Simulation summary

(001)-oriented NdRh2Si2 surface (space group I4/mmm, tetragonal) by RPBE => DFT (RPBE) adsorption energy for C* 2.40 eV, CH3 adsorption energy (RPBE) 0.14 eV, C adsorption energy minus CH3 adsorption energy (RPBE) 2.27 eV
Mg2Ni3P (space group R-3m), (0001) surface by RPBE => DFT (RPBE) adsorption energy for C* 1.91 eV, CH3 adsorption energy (RPBE) 0.91 eV, C adsorption energy minus CH3 adsorption energy (RPBE) 1.00 eV
Rh3In4Ge3 (space group R-3m), (10-11) surface by RPBE => DFT (RPBE) adsorption energy for C* 3.48 eV, CH3 adsorption energy (RPBE) 0.96 eV, C adsorption energy minus CH3 adsorption energy (RPBE) 2.52 eV
CoP (space group Pnma), (011) surface by RPBE => DFT (RPBE) adsorption energy for C* 3.20 eV, CH3 adsorption energy (RPBE) 0.36 eV, C adsorption energy minus CH3 adsorption energy (RPBE) 2.83 eV
Re4Ga3Si5 (space group P4mm), (001) surface by RPBE => DFT (RPBE) adsorption energy for C* 2.47 eV, DFT (RPBE) adsorption energy for O* 0.01 eV, carbon adsorption energy minus oxygen adsorption energy calculated with the RPBE functional 2.46 eV
(0001)-oriented EuNiSb surface (space group P63/mmc, hexagonal) by RPBE => DFT (RPBE) adsorption energy for C* 3.42 eV, DFT (RPBE) adsorption energy for O* -1.03 eV, carbon adsorption energy minus oxygen adsorption energy calculated with the RPBE functional 4.45 eV